Simulation summary

Task: estimate the DFT (r2SCAN) result for Gd2SnH2 [I4/mmm, tetragonal].
Answer: Vzz(Gd) 5.99 ×10²¹ V/m², asymmetry parameter η of the Gd EFG tensor 0.01, unsigned quadrupole coupling constant (QCC) of Gd 184 MHz, highest-frequency Gd NQR line 92.0 MHz, Vzz(Sn) 7.24 ×10²¹ V/m² and asymmetry parameter η of the Sn EFG tensor 0.34

Q: What does DFT (r2SCAN) give for LaZrCo2SiGe [P2/m, monoclinic] (1/1 SL)?
A: The mass per unit volume is 6.866 g/cm^3, the average nearest-neighbor distance ⟨dNN⟩ is 2.571 Å, the lattice constant a is 7.139 Å, the length of lattice vector b is 4.188 Å, the c-axis length is 7.260 Å and the conventional unit cell angle β is 90.06 °.

Q: What does DFT (r2SCAN) give for ZrRu4Ga3 [R-3m, rhombohedral]?
A: The real permittivity ε′ at 633 nm is 9.7 and the ε″(633 nm) is 17.

Q: What does DFT (r2SCAN) give for a thallium dopant on an aluminum site (Tl_Al) in Co2AlSi2 [P-3m1, trigonal] (1 of 6 replaced)?
A: The lattice constant a is 3.952 Å, the c-axis length is 4.588 Å, the mean dopant–neighbour distance over the 6 closest atoms is 2.474 Å and the change in cell volume per atom is 3.114 %.